First-principles data

Within DFT-r2SCAN, intermetallic Hf6NbSn2 in P-62m is found to have a volume-normalised absorption cross-section of a small spherical particle in water over 400–700 nm of 14 μm²/μm³ and a volume-normalised absorption cross-section of a small spherical particle in water over 700–1350 nm of 4.3 μm²/μm³. Within r2SCAN+rVV10 and r2SCAN, C16H14K2N6O5 in C2 is found to have a stiffness matrix element C44 of 8.6 GPa, a stiffness matrix element C55 of 8.5 GPa, a stiffness matrix element C66 of 2.3 GPa, a stiffness matrix element C15 of -7.8 GPa, a stiffness matrix element C25 of 0.3 GPa and a stiffness matrix element C35 of -0.8 GPa. Within DFT-r2SCAN, Cu4HfTe4 (copper hafnium telluride) in I-42m is found to have an ε_elec from r2SCAN of 9.78. Within r2SCAN with spin–orbit coupling, conduction-band electrons in C4H5LiO6 in P21 (remark: The electrons are so heavy that they may hop rather than move in bands, which the calculation assumes) is found to have a S at carrier concentration 1e+18 cm⁻³ and T = 600 K of -819 μV K⁻¹, a S at carrier concentration 1e+19 cm⁻³ and T = 600 K of -621 μV K⁻¹, a S at carrier concentration 1e+20 cm⁻³ and T = 600 K of -422 μV K⁻¹ and a S at carrier concentration 1e+21 cm⁻³ and T = 600 K of -220 μV K⁻¹. Within r2SCAN+rVV10 with HSE06 band edges, substitutional Mn on the Ga site in As1 Ga4 Sb3 in I-42m is found to have a number of unpaired electrons in the 0 charge state of 4 and a number of unpaired electrons in the -1 charge state of 5. NaBaCrCl6 in P312 was studied in DFT-HSE06, where its max. abs. magnetic moment per Cr atom (within atomic spheres) equals 2.77 Bohr magnetons. Within r2SCAN+rVV10, a film of ZrSi2(021) on GaAs(110) (remark: this method failed a lab check: work of separation) is found to have a work of separation per unit area of 1.17 J/m2. Holes in the valence band of BaRh2B2 (barium rhodium boride) in I4/mmm was studied in r2SCAN with spin–orbit coupling (remark: The undoped crystal's own electrons and holes change the coefficient by 10 μV/K or more up to 10²¹ per cm³ at 300 K, up to 10²¹ at 600 K and up to 10²¹ at 900 K, and the second set's often at heavier doping and lower temperature too. Those values hang on the overlap, and on giving electrons and holes the same relaxation time. r2SCAN can close a real gap), where its S at carrier concentration 1e+18 cm⁻³ and T = 600 K equals 18 μV K⁻¹, its S at carrier concentration 1e+19 cm⁻³ and T = 600 K equals 18 μV K⁻¹, its S at carrier concentration 1e+20 cm⁻³ and T = 600 K equals 18 μV K⁻¹ and its S at carrier concentration 1e+21 cm⁻³ and T = 600 K equals 19 μV K⁻¹. Fm-3m Ca(110) on P63/mmc Hf(10-11) was studied in r2SCAN+rVV10, where its work of separation per unit area equals 1.82 J/m2, its closest atomic contact across the interface equals 3.16 Å and its contact potential difference Φ(film) − Φ(substrate) equals -1.10 eV. Within DFT-r2SCAN, Tl2CuRhF6 (thallium copper rhodium fluoride) in Fm-3m is found to have a valence-band separation E_v1 − E_v2 of 0.00 eV. Holes in BaPtO2 in Cmcm was studied in r2SCAN with spin–orbit coupling (remark: The undoped crystal's own electrons and holes change the coefficient by 10 μV/K or more up to 10¹⁸ per cm³ at 900 K, and the second set's often at heavier doping and lower temperature too. Those values hang on the gap, and on giving electrons and holes the same relaxation time. r2SCAN usually makes a gap too narrow. HSE06 gives these bands a gap of 1.85 eV), where its S at carrier concentration 1e+18 cm⁻³ and T = 300 K equals 707 μV K⁻¹, its S at carrier concentration 1e+19 cm⁻³ and T = 300 K equals 509 μV K⁻¹, its S at carrier concentration 1e+20 cm⁻³ and T = 300 K equals 310 μV K⁻¹ and its S at carrier concentration 1e+21 cm⁻³ and T = 300 K equals 107 μV K⁻¹. a film of ZnSnAs2(100) on ZnSe(100), lattice match 2 was studied in r2SCAN+rVV10, where its work of separation per unit interface area equals 1.43 J/m2, its minimum atom–atom separation across the interface equals 2.38 Å and its interfacial dipole step Δ_dip equals -0.14 eV. Within DFT-r2SCAN, B1 Cu1 S1 Se1 in I212121 (at a temperature of 300 K) is found to have a median mean free path of heat-carrying phonons of 120 nm, a median group velocity of heat-carrying phonons of 3.1 km/s and a τ_median of heat-conducting phonons of 33 ps. Within DFT-r2SCAN, Pt3Pb2Se2 in Cmcm is found to have a ρλ product along the least favorable axis of 65.0 ×10⁻¹⁶ Ω m². Within DFT-HSE06, intermetallic Sc2CdIn in Fm-3m is found to have a lowest Γ-point phonon frequency excluding acoustic modes (imaginary reported as negative) of 117.8 cm⁻¹. ZrVCr4 in F-43m was studied in DFT-r2SCAN, where its E_form equals 0.23 eV/atom.